Simulation summary

1. tetragonal La3Hf2N6 (I4/mmm): DFT (r2SCAN) L* 55, color coordinate a* 2, b* coordinate in CIELAB colour space -7, metric chroma C*ab 7
2. monoclinic C16H8I2N2O2 (P21/c): r2SCAN+rVV10 ΔEf -0.04 eV per atom
3. tetragonal Ca2MgSi2O7 (P-421m): DFT (r2SCAN) ΔE(VB1–VB2) 0.00 eV
4. monoclinic ordered Sn3PTe0.5Se1.5 (C2/m): r2SCAN+rVV10 Sn 5s electron count per atom (filled states) 1.8, occupied Sn 5s band centre relative to EF -6.18 eV, Sn 5p electron count per atom (filled states) 1.9, P 3p electron count per atom (filled states) 3.7, occupied P 3p band centre relative to EF -3.23 eV, Te 5s electron count per atom (filled states) 1.7
5. cubic CaAg2Sn (Fm-3m): LDA (VWN)+SOC (remark: doubtful) average Fermi velocity 8.959 10⁵ m/s
6. tetragonal VRu3Si2 (P4/mmm): DFT (r2SCAN) modulus of rigidity (G) 127 GPa, Young's modulus 329 GPa, Poisson's ratio 0.30, D_calc 8.94 g cm⁻³, bulk modulus under hydrostatic loading 273 GPa, universal anisotropy 0.18
7. CuAlSeS (P-4): DFT-LDA (remark: doubtful: it includes the strain energy of another functional's geometry) ΔEf -0.76 eV per atom
8. tetragonal La5YAu4Zn2 (I4mm): MACE-MPA-0 (machine-learned potential) mean atomic volume 26.3 Å³/atom
9. orthorhombic C13H8N2O5 (Fdd2): hybrid DFT (HSE06) computed smallest valence-to-conduction band separation at the same k-point 3.53 eV, computed band gap including spin-orbit coupling 3.42 eV
10. Sr2GeSe4 (Ama2), Se on Ge's site: hybrid DFT (HSE06) (remark: further charges may be stable) (2+/0) level relative to the valence band maximum 1.02 eV, (2+/0) level's depth below the conduction band minimum 1.69 eV, (0/2-) level relative to the valence band maximum 1.83 eV, (0/2-) level's depth below the conduction band minimum 0.87 eV
11. orthorhombic Nb2Al3 (Fdd2), (1 5 1) surface plane: DFT (r2SCAN) specific surface energy 1.98 J/m^2
12. cubic KLi3TiS4 (P-43m): DFT (r2SCAN) mean atomic volume 25.3 Å³/atom
13. orthorhombic YbCoGe2 (Cmcm): DFT (r2SCAN) Yb RMS displacement per axis at 0 K 0.036 Å, Co RMS displacement per axis at 0 K 0.044 Å, Ge RMS displacement per axis at 0 K 0.043 Å
14. La2MnPt3As4 (P-4m2), spins alternating (110) planes: DFT (r2SCAN) magnetic moment 0.00 μB per atom
15. RaCoO2Br (Cmcm): r2SCAN+U magnetic moment 0.00 μB per atom
16. tetragonal Sr2CoPtN (P4/mmm): r2SCAN + spin-orbit coupling local orbital moment on Co for spin quantisation along the c axis 0.039 μB, μ_orb of Co (spins ∥ b) 0.064 μB
17. monoclinic ordered YAgTe1.5Se0.5 (Cm), conduction electrons: r2SCAN + spin-orbit coupling (remark: The undoped crystal's own electrons and holes change the coefficient by 10 μV/K or more up to 10¹⁸ per cm³ at 900 K, and the second set's often at heavier doping and lower temperature too. Those values hang on the gap, and on giving electrons and holes the same relaxation time. r2SCAN usually makes a gap too narrow. HSE06 gives these bands a gap of 1.23 eV) thermoelectric power (TEP) at room temperature with doping of 1e+18 per cubic centimetre -498 uV/K, thermoelectric power (TEP) at room temperature with doping of 1e+19 per cubic centimetre -301 uV/K, thermoelectric power (TEP) at room temperature with doping of 1e+20 per cubic centimetre -120 uV/K, thermoelectric power (TEP) at room temperature with doping of 1e+21 per cubic centimetre -39 uV/K
18. V2TaNbO8 (Cmm2), spins alternating (110) planes: r2SCAN+rVV10 magnetic moment 0.00 μB per atom
19. orthorhombic RbCe2CuS4 (Cmcm): hybrid DFT (HSE06) computed smallest valence-to-conduction band separation at the same k-point 2.02 eV
20. MgHg2Cd2Te5 (I-4m2), electrons: HSE06 + spin-orbit coupling thermoelectric power (TEP) at room temperature with doping of 1e+18 per cubic centimetre -183 uV/K, thermoelectric power (TEP) at room temperature with doping of 1e+19 per cubic centimetre -59 uV/K
21. Sr2Mg2Sb3 (C2/m): r2SCAN+rVV10 elastic constant C44 31.3 GPa, elastic constant C55 28.6 GPa, elastic constant C66 19.8 GPa, elastic constant C15 -6.8 GPa, elastic constant C25 2.8 GPa, elastic constant C35 -4.4 GPa
22. monoclinic LiMn2Fe2(PO4)4 (Pm): r2SCAN+U computed electronic band gap 0.50 eV
23. MgB2GeO6 (R-3), +1.5% biaxial strain in the (11-20) plane: MACE-MPA-0 (machine-learned potential) strain energy Es 4.123 meV/atom, average in-plane stress (tensile positive) 4.707 GPa
24. tetragonal Zn2GeS4 (I-42m), holes in the valence band: r2SCAN + spin-orbit coupling thermoelectric power (TEP) at 900 K with doping of 1e+18 per cubic centimetre 820 uV/K, thermoelectric power (TEP) at 900 K with doping of 1e+19 per cubic centimetre 622 uV/K, thermoelectric power (TEP) at 900 K with doping of 1e+20 per cubic centimetre 424 uV/K, thermoelectric power (TEP) at 900 K with doping of 1e+21 per cubic centimetre 229 uV/K
25. rhombohedral LiCa3SbO6 (R-3c): hybrid DFT (HSE06) computed smallest valence-to-conduction band separation at the same k-point 5.82 eV
26. orthorhombic ordered Ba0.5Ca0.5Zn2 (Immm): DFT (r2SCAN) mean Bader effective charge QB of Ba 1.13 e, mean Bader effective charge QB of Ca 1.40 e, mean Bader effective charge QB of Zn -0.63 e
27. vacancy-ordered double perovskite Cs2SnBr6 (Fm-3m): DFT-LDA (remark: doubtful) average high-frequency dielectric constant 3.499, polarization-averaged long-wavelength refractive index 1.871
28. tetragonal TaVSn2 (I4mm), under 3 GPa pressure: PBEsol+DMFT maximum long-time d-shell magnetic moment in the paramagnetic phase 0.383 μB, instantaneous d-shell moment (maximum over sites) 1.873 μB, ratio of the quasiparticle effective mass to the band mass 1.229
29. orthorhombic Tl5Nb2S4Cl9 (Immm): r2SCAN+rVV10 mean atomic volume 25.6 Å³/atom
30. monoclinic Cu2ZnSnTeSe3 (Cm), conduction electrons: r2SCAN + spin-orbit coupling (remark: The undoped crystal's own electrons and holes change the coefficient by 10 μV/K or more up to 10¹⁹ per cm³ at 300 K, up to 10¹⁹ at 600 K and up to 10²⁰ at 900 K, and the second set's often at heavier doping and lower temperature too. Those values hang on the overlap, and on giving electrons and holes the same relaxation time. r2SCAN can close a real gap. HSE06 gives these bands a gap of 0.48 eV) peak relaxation-time-normalized power factor at room temperature with S at least 100 μV K⁻¹ in absolute value 2.5 ×10¹⁰ W/(m K² s), peak relaxation-time-normalized power factor at 600 K with S at least 100 μV K⁻¹ in absolute value 10 ×10¹⁰ W/(m K² s), peak relaxation-time-normalized power factor at 900 K with S at least 100 μV K⁻¹ in absolute value 20 ×10¹⁰ W/(m K² s)
31. monoclinic La(SeO3)2 (C2/c): DFT (r2SCAN) La-5d N(EF) per eV per La atom 0.013, La-4f N(EF) per eV per La atom 0.007, Se-4p N(EF) per eV per Se atom 0.10, O-2p N(EF) per eV per O atom 0.16
32. orthorhombic Ca2PdCu2 (Immm): DFT (r2SCAN) L* 75, color coordinate a* 8, b* coordinate in CIELAB colour space 0.00, metric chroma C*ab 8